Simulation summary

Q: What does r²SCAN+rVV10 give for the (1 1 0) surface of Al5Sb3Te3 [Pmm2]?
A: The surface energy is 0.69 J/m².

Q: What does HSE06 give for Ba2W2N5 (barium tungsten nitride) [C2/m]?
A: The theoretical band gap is 0.78 eV.

Task: estimate the r2SCAN result for Ti4CN3 [Cmmm] ([010] axis strained uniaxially by +1.6%).
Answer: density of states within about 0.2 eV of the Fermi level 0.367 states/eV per atom, energy relative to the unstrained cell 3.641 meV/atom and uniaxial stress, positive in tension 7.835 GPa

Task: estimate the r2SCAN result for NiPd3As2 (nickel palladium arsenide) [Ibam].
Answer: states at the Fermi level per eV per atom of its element (Ni 3d) 0.85, states at the Fermi level per eV per atom of its element (Pd 4d) 0.42, states at the Fermi level per eV per atom of its element (As 4s) 0.12 and states at the Fermi level per eV per atom of its element (As 4p) 0.59

Q: What does HSE06 give for KBiMnBr6 (potassium bismuth manganese bromide) [P-31c]?
A: The sizes of the largest moments within atomic spheres (Mn) is 4.57 μB.

Q: What does HSE06 give for Fe3SnAl2 intermetallic [P4/mmm] (remark: doubtful)?
A: The elastic constant C11 is 105.2 GPa, the elastic constant C12 is 83.16 GPa, the elastic constant C13 is 57.22 GPa, the elastic constant C33 is 79.52 GPa and the elastic constant C44 is -233.3 GPa.

Task: estimate the LDA result for Cu3Te2 (copper telluride) [R32].
Answer: volume 18.5 Å³ per atom

Q: What does r2SCAN give for SrScIn2 intermetallic [P4/mmm]?
A: The unscreened plasma energy of free electrons is 4.38 eV, the least unscreened plasma energy over polarisations is 3.21 eV, the lowest plasmon is 11.38 eV, the plasmonic quality −ε1/ε2 at 633 nm is 0.15, the sunlight absorbed by an opaque piece is 41 % and the daylight through a 10 nm film is 24 %.

Q: What does r2SCAN give for the (0 0 1) surface of double perovskite NaLa2OsO6 (terminated by a half-occupied layer of La over O)?
A: The surface energy is 1.52 J/m².

Task: estimate the r²SCAN+rVV10 result for C13H13CuKN2O3S [P-1].
Answer: magnetisation 0.034 T

Q: What does r2SCAN give for NiPdAs4 [P21/c]?
A: The colour CIELAB (L*) is 81, the colour CIELAB (a*) is 1, the colour CIELAB (b*) is -2 and the colour CIELAB (C*) is 2.

Task: estimate the r²SCAN+rVV10 result for C16H16N2O [P-1].
Answer: hole mass (at 14° from c) 5.6 m_e, hole mass (at 29° from the normal to the bc plane) 7.5 m_e and hole mass (at 3° from the normal to the ac plane) 28 m_e

Q: What does r²SCAN+rVV10 give for CsKTl2Cl8 (cesium potassium thallium chloride) [I-4]?
A: The energy above hull is 32 meV/atom, the cohesive energy is 2.83 eV/atom, the density is 3.70 g/cm³ and the formation energy with spin-orbit coupling is -1.415 eV/atom.

Task: estimate the r2SCAN result for a neutral S vacancy in VS (vanadium sulfide) [Cmcm] (S-rich chemical potentials).
Answer: formation energy 4.43 eV

Task: estimate the r2SCAN result for NiGe on InGaP2(001).
Answer: interface energy 0.968 J/m²

Q: What does HSE06 + spin-orbit coupling give for mobile electrons in Na3NpO4(OH)2 [Fdd2] (remark: The electrons are so heavy that they may hop rather than move in bands, which the calculation assumes)?
A: The highest power factor over relaxation time (300 K) is 0.31 ×10¹⁰ W/(m K² s), the highest power factor over relaxation time (600 K) is 0.16 ×10¹⁰ W/(m K² s) and the highest power factor over relaxation time (900 K) is 0.11 ×10¹⁰ W/(m K² s).

Task: estimate the r2SCAN result for Sc3In3TiS8 (scandium indium titanium sulfide) [R-3m].
Answer: electrons per atom (filled shells, Sc 3d) 1.6, electrons per atom (filled shells, In 5s) 1.7, band centre from the Fermi level (filled shells, In 5s) -3.67 eV, electrons per atom (filled shells, In 5p) 1.0, electrons per atom (filled shells, Ti 3d) 2.5 and band centre from the Fermi level (filled shells, Ti 3d) -3.67 eV

Q: What does r2SCAN give for LaCu3Pd4O12 (lanthanum copper palladium oxide) [Im-3] (remark: metallic, and in good metals electrons carry most of the heat)?
A: The bulk over shear modulus is 3.44, the longitudinal sound speed is 6.27 km/s, the transverse sound speed is 2.87 km/s, the mean sound speed is 3.24 km/s, the Debye temperature is 437 K and the minimum lattice thermal conductivity is 1.4 W/(m K).

Task: estimate the r²SCAN+rVV10 result for Rb3K3SnI8 (rubidium potassium tin iodide) [R-3m].
Answer: quadrupole coupling size (K) 0.784 MHz, highest NQR line (K) 0.409 MHz, field gradient Vzz (Sn) 0.20 ×10²¹ V/m² and field gradient's asymmetry (Sn) 0.00

Q: What does r2SCAN give for Sr2BiNbO6 (strontium bismuth niobium oxide) [P4mm]?
A: The mean Bader charge (Sr) is 1.65 e, the mean Bader charge (Bi) is 1.92 e, the mean Bader charge (Nb) is 2.75 e and the mean Bader charge (O) is -1.33 e.

Task: estimate the r²SCAN+rVV10 with HSE06 band edges result for interstitial As in Sr3Al2As4 [C2/c] (in the growth that favours it most).
Answer: formation energy with Fermi level at valence band top (charge +1) 0.94 eV, formation energy with Fermi level at valence band top (charge -2) 4.71 eV and formation energy with Fermi level at valence band top (charge -3) 6.72 eV

Q: What does the study of a defect (r²SCAN, against HSE06's band edges) give for interstitial H in BeSi3O7 [Aem2]?
A: The defect's formation energy in mid-gap, under the growth that favours it is 1.67 eV.

Task: estimate the r2SCAN result for Ca4GeSi [R-3m].
Answer: mean phonon frequency (Ca) 156 cm-1, mean phonon frequency (Ge) 129 cm-1 and mean phonon frequency (Si) 215 cm-1

Q: What does r2SCAN give for a Zn atom occupying a B lattice site (next to 1 F and 3 O) in BiB2O4F [P32] (1 out of 6)?
A: The net spin moment of the cell is 1 μB and the largest spin moment on one atom is 0.422 μB.

Task: estimate the r2SCAN result for Ca2FeNi3As4 (calcium iron nickel arsenide) [P-4m2].
Answer: magnetic moment 0.00 μB per atom

Q: What does r²SCAN+rVV10 with HSE06 band edges give for Cmcm SrSn(010) on C2/c Bi2Se3O10(11-1) (remark: this method failed a lab check: a barrier's change between two metals on one substrate)?
A: The electron barrier is 0.285 eV and the hole barrier is 4.41 eV.

Task: estimate the r2SCAN result for the (11-2) surface of Ca5Ge2N6 [C2/c].
Answer: surface energy 1.00 J/m²

Task: estimate the r2SCAN result for CaCoRuB2 (calcium cobalt ruthenium boride) [I-4m2].
Answer: permittivity at 633 nm (ε1) 6.2 and permittivity at 633 nm (ε2) 11

Task: estimate the r²SCAN+U+rVV10 result for K2Mn3Cl8 [C2/m] (at 300 K).
Answer: lattice thermal conductivity 1.3 W/(m K), isotopically pure lattice thermal conductivity 1.3 W/(m K), lattice thermal conductivity in 100 nm grains 1.0 W/(m K), lattice thermal diffusivity 0.86 mm²/s, isochoric heat capacity 1.47 MJ/(m³ K) and heat capacity weighted anharmonic linewidth percent of frequency 5.6

Task: estimate the r2SCAN result for a film of Zr2Ni on 6H-SiC(0001).
Answer: interface energy 0.50 J/m²

Q: What does r2SCAN give for Ba8In2Sn intermetallic [C2/m]?
A: The elastic constant (C44) is 12.1 GPa, the elastic constant (C55) is 5.4 GPa, the elastic constant (C66) is 11.5 GPa, the elastic constant (C15) is -3.6 GPa, the elastic constant (C25) is -1.7 GPa and the elastic constant (C35) is -1.0 GPa.

Task: estimate the HSE06 + spin-orbit coupling result for hole-type charge carriers in La2Mo2O9 (lanthanum molybdenum oxide) [P1] (remark: The holes are so heavy that they may hop rather than move in bands, which the calculation assumes).
Answer: highest power factor over relaxation time (300 K) 8.6 ×10¹⁰ W/(m K² s), highest power factor over relaxation time (600 K) 10 ×10¹⁰ W/(m K² s) and highest power factor over relaxation time (900 K) 9.6 ×10¹⁰ W/(m K² s)